Within DFT (r2SCAN), BeGeN2 [I-42d, #122] is found to have a density ρ of 4.95 g/cm³, a ΔE vs. competing phases of -158 meV atom⁻¹ and a crystal binding energy relative to isolated atoms of 5.07 eV atom⁻¹.
Within DFT (PBE), MnF2 (manganese(II) fluoride) [I4/mcm, #140] is found to have a density ρ of 4.26 g/cm³, a ΔE vs. competing phases of 68 meV atom⁻¹ and a crystal binding energy relative to isolated atoms of 4.34 eV atom⁻¹. Measurements on MnF2 (P42/mnm) find a cohesive energy of 294 kcal/mol. Measurements on MnF2 (rutile, P42/mnm) find a density of 3.922 g/cm³ (298 K, pycnometry).
Within DFT (r2SCAN), Ag3CuF6 [P21/c, #14] is found to have a density ρ of 6.21 g/cm³, a ΔE vs. competing phases of -19 meV atom⁻¹ and a crystal binding energy relative to isolated atoms of 3.22 eV atom⁻¹.
Within DFT (r2SCAN), TbAs [Fm-3m] is found to have a density ρ of 7.83 g/cm³, a ΔE vs. competing phases of -292 meV atom⁻¹ and a density of states at the Fermi level of 0.08 per eV per atom.
SiN2 [Pa-3] was studied in DFT (r2SCAN), where its density ρ equals 4.26 g/cm³, its ΔE vs. competing phases equals 375 meV atom⁻¹ and its crystal binding energy relative to isolated atoms equals 5.37 eV atom⁻¹.
In2PS [P2/m, #10] was studied in DFT (r2SCAN), where its density ρ equals 4.28 g/cm³, its ΔE vs. competing phases equals 78 meV atom⁻¹ and its crystal binding energy relative to isolated atoms equals 3.25 eV atom⁻¹.
ScIrSn4 [P4/nbm, #125] was studied in DFT (r2SCAN), where its density ρ equals 8.83 g/cm³, its ΔE vs. competing phases equals 81 meV atom⁻¹, its crystal binding energy relative to isolated atoms equals 4.38 eV atom⁻¹ and its density of states at the Fermi level equals 0.34 per eV per atom.
Within DFT (PBE), BeMnVO7 [P21, #4] is found to have a density ρ of 2.12 g/cm³ and a crystal binding energy relative to isolated atoms of 5.35 eV atom⁻¹.
Within DFT (r2SCAN), NaTcO4 (sodium pertechnetate) [I-42m, #121] is found to have a density ρ of 3.46 g/cm³, a ΔE vs. competing phases of 40 meV atom⁻¹ and a crystal binding energy relative to isolated atoms of 4.85 eV atom⁻¹.
Within DFT (r2SCAN), Ag3AsO4 (silver arsenate) [P-43n, #218] is found to have a density ρ of 6.64 g/cm³ and a crystal binding energy relative to isolated atoms of 3.60 eV atom⁻¹. When it is measured, the density is 6.657 g/cm³ (298 K).
Within r2SCAN+D4, SbBO2F2 [P4bm, #100] is found to have a density ρ of 5.01 g/cm³ and a ΔE vs. competing phases of 196 meV atom⁻¹.
Within DFT (r2SCAN), K3VO4 (potassium orthovanadate) [P213, #198] is found to have a density ρ of 2.73 g/cm³, a ΔE vs. competing phases of 17 meV atom⁻¹ and a crystal binding energy relative to isolated atoms of 4.68 eV atom⁻¹.
Mn3As2 [Pn-3m, #224] was studied in DFT (r2SCAN), where its density ρ equals 5.14 g/cm³ and its crystal binding energy relative to isolated atoms equals 3.41 eV atom⁻¹.
CdMnBr4 [R-3m, #166] was studied in r2SCAN+rVV10, where its density ρ equals 4.87 g/cm³, its ΔE vs. competing phases equals 4 meV atom⁻¹ and its crystal binding energy relative to isolated atoms equals 2.92 eV atom⁻¹.
Within DFT (PBE), CsBiF6 (cesium hexafluorobismuthate) [R-3m, #166] is found to have a density ρ of 4.35 g/cm³, a ΔE vs. competing phases of -225 meV atom⁻¹ and a crystal binding energy relative to isolated atoms of 3.51 eV atom⁻¹.
Within r2SCAN+D4, LiI3 [P42/mcm, #132] is found to have a density ρ of 3.42 g/cm³.